First-principles data

When Ba₃NSe in C2/c, #15 is calculated with r²SCAN+rVV10, the EFG Vzz (N) is -1.15 ×10²¹ V/m², the N-site field-gradient asymmetry parameter is 0.42, the N quadrupolar coupling magnitude is 0.568 MHz and the N NQR frequency ν_NQR (highest line) is 0.486 MHz. We ran r2SCAN on Ti₆Rh₂Al intermetallic in C2/m, #12 and found that its cell volume per atom is 15.7 Å³/atom. When a Cd₃Zn₂S₂Te₃(100) slab in Imm2, #44 (4.3 Å film) is calculated with PBEsol, the calculated minimum direct energy gap is 1.275 eV. When delafossite CuNbN₂ is calculated with r²SCANh, the enthalpy of formation is -0.60 eV per atom. When a Teᵢ× center in Ga₈Te₃SeS₄ in P1, #1 (32-atom cell) is calculated with GW (G0W0 from PBEsol), the calculated widest gap in the density of states around EF is 1.195 eV and the calculated electronic gap between occupied and empty levels is 1.195 eV. We ran r2SCAN on Ni₇Pt₄ intermetallic in P1̄, #2 and found that its modulus of elasticity in shear is 87 GPa and its E-modulus is 230 GPa. When Sr₂MnTeO₆ in I4/m, #87 is calculated with r²SCAN+U, the net spin moment is 0.00 μB per atom. When potassium bismuth cadmium fluoride (KBiCd₂F₈) in Pmmm, #47 is calculated with r2SCAN, the electron density-of-states effective mass is 1.0 mₑ, the Nc at 300 K is 2.5e+19 per cm³, the gap to the next-higher conduction band is 1.05 eV, the mh is 3.3 mₑ, the valence band DOS mass is 5.4 mₑ and the valence band effective density of states Nv at 300 K is 3.2e+20 per cm³. When C₇H₆N₄O₄ in P1̄, #2 is calculated with r²SCAN+rVV10, the average net Bader charge per C atom is 0.17 e, the average net Bader charge per H atom is 0.25 e, the average net Bader charge per O atom is -0.50 e and the average net Bader charge per N atom is -0.17 e. We ran HSE06 on V on Ta's site in Aurivillius-phase SrBi2Ta2O9 in Cmc21 and found that its (−/2−) CTL above the VBM is 2.84 eV and its (−/2−) CTL below the CBM is 0.93 eV. When Ba₂Mn₂Ni₄BeSiAs₄ in I4/mmm, #139 is calculated with r2SCAN, the enthalpy of formation is -0.75 eV per atom. When europium zinc germanide (EuZnGe) in P6₃/mmc, #194 is calculated with r2SCAN, the absorptive part of the interband relative permittivity at 3 eV is 9.0 and the absorptive part of the interband relative permittivity at 5 eV is 7.9. When lanthanum nickel germanide (LaNi₅Ge₃) in Cmcm, #63 is calculated with r2SCAN, the cell volume per atom is 14.9 Å³/atom. We ran r2SCAN on Na₂Zr₄(AsO₄)₃(PO₄)₃ in R32, #155 and found that its 3p-projected electron count per P site in the occupied bands is 1.0, its occupied P 3p band center relative to the valence band maximum is -5.00 eV, its 2p-projected electron count per O site in the occupied bands is 5.0 and its occupied O 2p band center relative to the valence band maximum is -2.48 eV. We ran r²SCAN+rVV10 on glassy S₅₈Ge₂₆Te₁₆ (remark: a learned potential made the glass) and found that its mass per unit volume is 3.276 g/cm^3, its E-modulus is 15.844 GPa, its average CN is 2.537, its mean nearest-neighbour bond distance is 2.300 angstrom and its formation energy per atom is -0.205 eV per atom. We ran r²SCAN+U shifted to the HSE06 gap on silver cobalt fluoride (Ag₄CoF₇) in P1̄, #2 and found that its refractive index at 44° from [001] at a wavelength of 589 nm is 1.89, its refractive index at 589 nm in a direction 41° from the a axis is 1.92 and its n(589 nm) at 21° from the b axis is 2.29.